Computed values

cubic LuHfFe4 in F-43m, No. 216, transition: Curie by PBE force theorem, Monte Carlo -> TC from force-theorem Jij 987 K